DFT (r2SCAN) predicts that Al3Nb5B (P6_3/mcm, No. 193) has a theoretical band gap E_g of 0.00 eV.
HSE03+SOC predicts that scheelite-type WBaO4 has a theoretical band gap E_g of 6.02 eV.
DFT (r2SCAN) predicts that RbO6 (C2/c, No. 15) has a theoretical band gap E_g of 0.21 eV.
DFT (r2SCAN) predicts that Rh2In2O7 (Fd-3m, No. 227) has a theoretical band gap E_g of 0.00 eV.
hybrid DFT (HSE06) gives MgRb2Po2 (Ibam, No. 72) a theoretical band gap E_g of 2.21 eV.
hybrid DFT (HSE06) predicts that ScBa2HO3 (P4/nmm, No. 129) has a theoretical band gap E_g of 4.91 eV.
hybrid DFT (HSE06) predicts that a randomly mixed alloy of ZnxPb1−xTe (x = 0.857) (F-43m, No. 216) (remark: The cell didn't keep the structure that is given, since its atoms moved up to 1.4 Å from their sites, so its values are those of a distorted form) has a theoretical band gap E_g of 1.74 eV.
hybrid DFT (HSE06) predicts that the (001) surface of AgAu5Pd6 (P2/m, No. 10) (thickness t = 6.9 Å) has a theoretical band gap E_g of 0.00 eV.
DFT (r2SCAN) predicts that MnCuTeS (R3m, No. 160) has a theoretical band gap E_g of 0.00 eV.
DFT (r2SCAN) predicts that Ba3Co4Si16 (I4/mmm) has a theoretical band gap E_g of 0.00 eV.
hybrid DFT (HSE06) gives CuAlS2 (Pmn21) a theoretical band gap E_g of 1.30 eV. Experiment gives CuAlS2 (chalcopyrite, I-42d) a band gap of 3.46 eV.
hybrid DFT (HSE06) gives In2(C2O4)3·6H2O (P2_1/c, No. 14) a theoretical band gap E_g of 5.49 eV.
HSEsol predicts that Zn2CdCa2Te5 (I-4m2, No. 119) has a theoretical band gap E_g of 2.06 eV.
hybrid DFT (HSE06) predicts that DyAuGe (P63mc) (remark: 4f levels left out) has a theoretical band gap E_g of 0.00 eV.
HSEsol+SOC gives the (11-20) surface of Hg3S2Se (P3m1, No. 156) (thickness t = 8.4 Å) (remark: doubtful: the cells may differ in a second way, such as a distortion that only some of them made, so their differences needn't come from the stated change) a theoretical band gap E_g of 1.39 eV.
DFT (r2SCAN) gives Al24FeB7N32 (P1, No. 1) a theoretical band gap E_g of 1.37 eV.